* Fe₃CoRuAl₅ (Pm): r2SCAN meta-GGA unit cell volume (Z = 1) 126.4 Å³, volume per atom 12.64 Å³
* LaFe4Si2 (R-3m): r2SCAN meta-GGA volume of the unit cell (hexagonal axes, Z = 6) 658.6 Å³
* KGdSeS (P2/m): SevenNet-l3i5+D3(BJ) (machine-learned potential) unit-cell volume 219.0 Å³, number of atoms in the cell 8
* cubic titanium trialuminide: HSE03 unit-cell volume (4 atoms) 62.09 Å³, volume per atom 15.52 Å³
* HgMg₂S₃ (Cm): r2SCAN meta-GGA unit cell volume (12 atoms) 285.2 Å³
* CsInOS (Pmm2): DFT (PBE) volume of the conventional unit cell 111.4 Å³, number of atoms in the cell 4
* InPb₂BiO₆ (Fm-3m): DFT (PBE) volume of the conventional unit cell (Z = 4) 605.7 Å³
* BiCu3Co4O12 (Im-3): r²SCAN+U cell volume V (Z = 2) 363.6 Å³
* CaCdSn (P-62m): rev-vdW-DF2 conventional cell volume 235.9 Å³, number of atoms in the cell 9
* K₄Au₂IBr (P2/m): r²SCAN+rVV10 unit cell volume 298.8 Å³, number of formula units Z 1, volume per atom 37.35 Å³
* NaCl-type tin selenide: DFT (PBE) cell volume (8 atoms) 222.0 Å³
* Ni₂CuGa (I4/mmm): DFT (PBEsol) unit cell volume (Z = 2) 89.87 Å³, volume per atom 11.23 Å³
* La3CoZn (C2/m): r²SCAN+rVV10 unit cell volume (Z = 4) 521.0 Å³
* cubic cesium lead chloride: AM05 volume of the conventional unit cell 183.2 Å³, number of atoms in the cell 5
* chalcopyrite MgSnAs₂ (I-42d): HSE06 hybrid DFT cell volume (16 atoms) 442.6 Å³, volume per atom 27.66 Å³
* Ba₂Sr₂Ag (P4/mmm): DFT (PBEsol) cell volume (5 atoms) 250.4 Å³, volume per atom 50.09 Å³